Computed values

PbInHf3B4 (P3m1) by r2SCAN → conventional cell volume (9 atoms) 131.4 Å³, volume per atom 14.60 Å³
Li7O2Cl3 (I4/mmm) by PET-OMat-S (machine-learned potential) → conventional cell volume 307.5 Å³, number of atoms in the cell 24
CuGeSiP3 (Cm) by optB88-vdW → conventional cell volume (12 atoms) 231.3 Å³
TiCoZn2 (I4/mmm) by r2SCAN → conventional cell volume 106.6 Å³, number of atoms in the cell 8
L12 Rh3Nb by vdW-DF2 → conventional cell volume (4 atoms) 63.68 Å³
Ga2YLaO6 (R32) by MACE-MPA-0 (machine-learned potential) → conventional cell volume (hexagonal axes, 30 atoms) 353.5 Å³
Al7CdSr2 (P-4m2) by HSE06 → conventional cell volume 226.2 Å³, number of formula units Z 1
Ru4Al3Ge (Pmmm) by r2SCAN → conventional cell volume 106.2 Å³, number of atoms in the cell 8
arsenic(III) telluride (C2/m) by PET-OMat-S+D3(BJ) (machine-learned potential) → conventional cell volume (Z = 4) 551.0 Å³
Bi4Pt2Pd (C2/m) by r2SCAN+rVV10 → conventional cell volume 342.7 Å³, number of formula units Z 2
CaC2N2S2 (C2/c) by PBEsol → conventional cell volume 467.8 Å³, number of atoms in the cell 28
AlMg (P4/mmm) by PET-MAD-S 1.6 (machine-learned potential) → conventional cell volume 37.53 Å³, number of atoms in the cell 2
CaKRbH4 (I4mm) by LDA → conventional cell volume (Z = 2) 255.6 Å³
Sr5Bi2OS (P4/mmm) by r2SCAN → conventional cell volume (Z = 1) 284.9 Å³
LiAsN2 (I-42d) by r2SCAN → conventional cell volume 173.6 Å³, number of atoms in the cell 16
ZnMgLi2Sb2 (P-4m2) by r2SCAN → conventional cell volume 136.9 Å³, number of formula units Z 1
PbSn2O6 (Cm) by r2SCAN → conventional cell volume (18 atoms) 241.0 Å³
SrC2N2Te2 (C2/c) by r2SCAN → conventional cell volume 675.0 Å³, number of formula units Z 4
Ba2Ge6Te7Se (Cm) by PET-OMat-S (machine-learned potential) → conventional cell volume 1044 Å³, number of formula units Z 2
NiFe3 (P2/m) by rev-vdW-DF2 → conventional cell volume 45.02 Å³, number of formula units Z 1
CuSr (I4/mmm) by MS-B86bl → conventional cell volume (16 atoms) 537.9 Å³
dhcp gold by PET-MAD-S 1.6 (machine-learned potential) → conventional cell volume 71.37 Å³, number of atoms in the cell 4
YCo2Si2 (I4/mmm) by PET-OMAD-S (machine-learned potential) → conventional cell volume 141.9 Å³, number of formula units Z 2
Ge5Si11 (Pm) by PBEsol → conventional cell volume 335.0 Å³, number of formula units Z 1, volume per atom 20.94 Å³
Bi2SnZn (I-42d) by r2SCAN+rVV10 → conventional cell volume (16 atoms) 545.1 Å³
SnPd5Si (P4/mmm) by HISS → conventional cell volume 108.2 Å³, number of formula units Z 1
TaMoO (Pmn21) by r2SCAN → conventional cell volume 246.4 Å³, number of atoms in the cell 18
antimony tritelluride (Pnma) by r2SCAN+rVV10 → conventional cell volume (20 atoms) 675.8 Å³
Sn2MgPb2S5 (R-3m) by r2SCAN → conventional cell volume (hexagonal axes) 722.3 Å³, number of formula units Z 3
Al2InScN4 (Pm) by r2SCAN → conventional cell volume 99.69 Å³, number of formula units Z 1
GeAs4Se7 (P-3m1) by r2SCAN+rVV10 → conventional cell volume 274.6 Å³, number of atoms in the cell 12
Pd2NiMg4 (R-3m) by r2SCAN → conventional cell volume (hexagonal axes) 359.5 Å³, number of atoms in the cell 21